Si/SiGe (Ge content 25%) interface on a (110) Si substrate / HSE06+SOC / electron barrier from the first layer into the second 0.060 eV / hole barrier from the first layer into the second -0.276 eV / calculated first layer's gap 1.123 eV / calculated second layer's gap 0.907 eV; vs expt.: the interface of Si with Si0.75Ge0.25: conduction band offset = 20 meV, or 0.02 eV (Si0.75Ge0.25's edge is the higher, film, SiGe compressively strained on unstrained Si, type II, heavily doped, uncertainty at least 60 meV, X-ray photoelectron spectroscopy); the interface of Si0.75Ge0.25 with Si: valence band offset = 0.13 eV (Si0.75Ge0.25's edge is the higher)
InGaP (In content 68.75%)/InGaAs (In content 31.25%) interface on a (001) GaAs substrate / HSE06+SOC / electron barrier from the first layer into the second -0.276 eV / hole barrier from the first layer into the second -0.516 eV / calculated first layer's gap 1.670 eV / calculated second layer's gap 0.878 eV
InGaP (In content 50%)/InGaP (In content 12.5%) interface on a (001) GaAs substrate / HSE06+SOC / electron barrier from the first layer into the second -0.0452 eV / hole barrier from the first layer into the second -0.148 eV / calculated first layer's gap 1.94 eV / calculated second layer's gap 1.75 eV
Si₀.₅₉₃₇₅Ge₀.₃₁₂₅Sn₀.₀₉₃₇₅/Ge interface on a (110) Ge substrate / HSE06+SOC / electron barrier from the first layer into the second 0.165 eV / hole barrier from the first layer into the second -0.328 eV / calculated first layer's gap 0.879 eV / calculated second layer's gap 0.716 eV
Al₀.₇₅Ga₀.₂₅As₀.₆₂₅Sb₀.₃₇₅/GaAsSb (Sb content 43.75%) interface on a (001) InP substrate / HSE06+SOC / electron barrier from the first layer into the second -0.480 eV / hole barrier from the first layer into the second -0.357 eV / calculated first layer's gap 1.528 eV / calculated second layer's gap 0.690 eV
In₀.₁₂₅Al₀.₈₁₂₅Ga₀.₀₆₂₅As/AlAs interface on a (001) Al₀.₂₅Ga₀.₇₅As substrate / HSE06+SOC / electron barrier from the first layer into the second -0.074 eV / hole barrier from the first layer into the second 0.168 eV / calculated first layer's gap 1.883 eV / calculated second layer's gap 1.977 eV
In₀.₇₅Ga₀.₂₅As₀.₈₇₅Sb₀.₁₂₅/Al₀.₁₂₅Ga₀.₈₇₅As₀.₁₈₇₅Sb₀.₈₁₂₅ interface on a (001) InP substrate / HSE06+SOC / electron barrier from the first layer into the second 0.893 eV / hole barrier from the first layer into the second -0.361 eV / calculated first layer's gap 0.271 eV / calculated second layer's gap 0.803 eV
InGaAs (In content 18.75%)/In₀.₁₈₇₅Al₀.₃₁₂₅Ga₀.₅As interface on a (110) GaAs substrate / HSE06+SOC / electron barrier from the first layer into the second 0.334 eV / hole barrier from the first layer into the second 0.174 eV / calculated first layer's gap 1.06 eV / calculated second layer's gap 1.56 eV
Si/SiGe (Ge content 71.875%) interface on a (001) Si substrate / HSE06+SOC / electron barrier from the first layer into the second 0.260 eV / hole barrier from the first layer into the second -0.752 eV / calculated first layer's gap 1.12 eV / calculated second layer's gap 0.630 eV
β-(Al0.25Ga0.75)2O3/β-(Al0.75Ga0.25)2O3 interface on a (2̄01) β-(Al0.75Ga0.25)2O3 substrate / a dielectric-dependent hybrid+SOC / electron barrier from the first layer into the second 0.958 eV / calculated first layer's gap 5.748 eV / calculated second layer's gap 7.043 eV
Ge/ZnS₀.₅Se₀.₂₅Te₀.₂₅ interface on a (110) Ge substrate / HSE06+SOC (remark: this method failed a lab check: barrier for electrons) / electron barrier from the first layer into the second 0.129 eV
La0.5Y0.5AlO3/Ba0.5Sr0.5TiO3 on Ba0.5Sr0.5GeO3(001) / a dielectric-dependent hybrid+SOC (remark: this method failed a lab check: barrier for electrons) / electron barrier from the first layer into the second -2.785 eV
GeSn (Sn content 6.25%)/AlGaAs (Al content 43.75%) interface on a (110) GaAs substrate / HSE06+SOC (remark: this method failed a lab check: barrier for electrons) / electron barrier from the first layer into the second 0.418 eV
InGaN (In content 18.75%)/AlGaN (Al content 87.5%) interface on a (0001) Al₀.₁₈₇₅Ga₀.₈₁₂₅N substrate / HSE06+SOC / electron barrier from the first layer into the second 1.69 eV / calculated first layer's gap 2.39 eV / calculated second layer's gap 4.90 eV
In₀.₁₈₇₅Al₀.₈₁₂₅As₀.₆₈₇₅Sb₀.₃₁₂₅/InAsSb (Sb content 31.25%) interface on a (001) GaSb substrate / HSE06+SOC / electron barrier from the first layer into the second -1.007 eV / hole barrier from the first layer into the second -0.305 eV / calculated first layer's gap 1.316 eV
MgS/Zn₀.₅₆₂₅Mg₀.₄₃₇₅S₀.₆₈₇₅Se₀.₃₁₂₅ interface on a (001) MgS substrate / HSE06+SOC / electron barrier from the first layer into the second -0.318 eV / hole barrier from the first layer into the second -0.968 eV / calculated first layer's gap 4.539 eV / calculated second layer's gap 3.253 eV